Computed values

We ran r2SCAN on Pt2Al3 (P-3m1) and found that its cell volume V (Z = 1) is 79.61 Å³.
We ran HSE06 on tetragonal ZrSc₃In₂Al₂ (I4mm) and found that its cell volume V (16 atoms) is 331.7 Å³.
We ran r2SCAN on BaNb2O6 (C2/m) and found that its cell volume V is 282.4 Å³ and its number of atoms in the cell is 18.
We ran PET-OMat-S (machine-learned potential) on cubic MgAgP (F-43m) and found that its cell volume V is 230.8 Å³ and its number of atoms in the cell is 12.
When monoclinic NaLiTaNbO₆ (C2) is calculated with SevenNet-l3i5 (machine-learned potential), the cell volume V is 270.7 Å³, the number of formula units Z is 2 and the volume per atom is 13.54 Å³.
When ZrPtS4 (C2/m) is calculated with HSE06+D3(BJ), the cell volume V is 231.9 Å³ and the number of formula units Z is 2.
When CaRh4P3 (P4/mmm) is calculated with r2SCAN, the cell volume V (8 atoms) is 119.7 Å³.
We ran PBE on InAlSb2 (P3m1) and found that its cell volume V is 132.7 Å³ and its number of formula units Z is 1.
We ran LDA on monoclinic SnGe₃Se₂Te₂ (Pm) and found that its cell volume V is 201.1 Å³ and its number of atoms in the cell is 8.
When tetragonal ZrAl₃ is calculated with PET-OMATPES (a learned potential that was trained on r2SCAN), at its own relaxed structure and not DFT's, the cell volume V (16 atoms) is 275.0 Å³.
We ran r2SCAN+rVV10 on orthorhombic LiYbBi (Pnma) and found that its cell volume V (12 atoms) is 296.5 Å³ and its volume per atom is 24.71 Å³.
We ran vdW-DF on ZnTiBr6 (Fm-3m) and found that its cell volume V is 1168 Å³, its number of formula units Z is 4 and its volume per atom is 36.51 Å³.
We ran optB88-vdW on orthorhombic CSe₂ (Pbcn) and found that its cell volume V is 350.9 Å³ and its number of atoms in the cell is 12.
We ran r2SCAN on Sr4OSe3 (P4/mmm) and found that its cell volume V is 224.4 Å³ and its number of atoms in the cell is 8.
We ran r2SCAN on orthorhombic Y₅Pt₄ (Pnma) and found that its cell volume V (Z = 4) is 830.9 Å³ and its volume per atom is 23.08 Å³.
We ran r2SCAN+D3 on trirutile CoTa₂O₆ and found that its cell volume V is 206.6 Å³, its number of atoms in the cell is 18 and its volume per atom is 11.48 Å³.
We ran r2SCAN+rVV10 on vacancy-ordered double perovskite Cs₂TeBr₆ (Fm-3m) and found that its cell volume V (36 atoms) is 1283 Å³.
We ran PBEsol on orthorhombic PtSi₂ (Pnnm) and found that its cell volume V is 94.47 Å³, its number of formula units Z is 2 and its volume per atom is 15.74 Å³.
When LiAlS2 (P212121) is calculated with r2SCAN, the cell volume V (Z = 4) is 327.2 Å³.
When cubic PdCu₇ (Fm-3m) is calculated with r2SCAN, the cell volume V is 382.7 Å³ and the number of formula units Z is 4.
We ran r2SCAN on pseudobrookite-type Al₂TiO₅ and found that its cell volume V is 324.7 Å³, its number of atoms in the cell is 32 and its volume per atom is 10.15 Å³.
When rhombohedral HgZn₃STe₃ (R3m) is calculated with PBEsol, the cell volume V (hexagonal axes) is 652.5 Å³ and the number of atoms in the cell is 24.
We ran HSEsol on CsHgSe (Cm) and found that its cell volume V (Z = 4) is 500.2 Å³.
When Ti3Al2Si4 (Amm2) is calculated with r2SCAN, the cell volume V is 528.1 Å³ and the number of formula units Z is 4.